Calculated properties

- BiNiSc2O6 (R3): r2SCAN+U separation of the two highest valence bands in the VBM spin channel 0.90 eV
- Mo3C2 (C2/m): linear response in r2SCAN λ_ep (r2SCAN) 1.35
- Sc3SbP (Pmmn): r²SCAN second-order elastic constant C44 15.7 GPa, second-order elastic constant C55 64.6 GPa, second-order elastic constant C66 56.4 GPa
- CaTiGeO5 (C2/c), O vacancy (VO), Wyck. 4e, frac. coords 0 0.07 0.25, defect's lowest-energy growth limit: r2SCAN with HSE06 band edges (remark: further charges may be stable; By its imaginary polar vibration the perfect crystal would distort at 0 K, and these numbers are for the undistorted form) defect formation energy with E_F halfway between the VBM and CBM -0.89 eV